First-principles data

Compound  Space group  Method  Remark  Result  experiment
nickel(II) fluoride (NiF2)  No. 60  r2SCAN+U  -  Néel temperature 54 K; TMF 71 K; paramagnetic Curie temperature θp -73 K; bandwidth of spin-wave excitations 19 meV; maximum magnon velocity v_max 6.0 km/s  NiF2 (phase not stated): Néel temperature 73 K (weak ferromagnet); NiF2 (rutile, P42/mnm): Curie-Weiss temperature -115.6 K (magnetic susceptibility)
AgF7Rb3  No. 127  r²SCAN  -  Néel temperature 3.9 K; TMF 5.2 K; paramagnetic Curie temperature θp -3.5 K; bandwidth of spin-wave excitations 2.9 meV; maximum magnon velocity v_max 1.7 km/s; smallest spin wave velocity 1.2 km/s  -
CaCo2La3O8  No. 8  r2SCAN+U  -  Néel temperature 188 K; TMF 484 K; paramagnetic Curie temperature θp 457 K; bandwidth of spin-wave excitations 223 meV  La1.5Ca0.5CoO4 (alloy): Néel temperature 52 K (single crystal, neutron scattering)
BiCu2O4  No. 88  r²SCAN  With all its spins parallel, the crystal lies 47 meV per spin above this order in r2SCAN, which is far more than in the model. So its spins don't follow the model, and none of these values can be relied on  Néel temperature 36 K; TMF 62 K; paramagnetic Curie temperature θp -62 K; bandwidth of spin-wave excitations 57 meV; maximum magnon velocity v_max 21 km/s; smallest spin wave velocity 7.1 km/s  -
VIr  Cmmm  r²SCAN  The state that began with all its spins parallel has lost its moments, and lies 6.6 meV per spin above this order in r2SCAN, which is far less than parallel spins do in the model. So its spins don't follow the model, and none of these values can be relied on  Néel temperature 80 K; TMF 149 K; paramagnetic Curie temperature θp -120 K; bandwidth of spin-wave excitations 270 meV; maximum magnon velocity v_max 72 km/s  -
FeRuScTa  No. 99  r²SCAN  -  Néel temperature 240 K; TMF 312 K; paramagnetic Curie temperature θp 263 K  -
FeSnF4  C2/c  r2SCAN+U  -  Néel temperature 28 K; TMF 48 K; paramagnetic Curie temperature θp -49 K; bandwidth of spin-wave excitations 6.3 meV; maximum magnon velocity v_max 2.6 km/s; smallest spin wave velocity 1.1 km/s  -
AgCs2F6Rb  No. 225  r²SCAN  -  Néel temperature 12 K; TMF 17 K; paramagnetic Curie temperature θp -17 K; bandwidth of spin-wave excitations 4.4 meV  -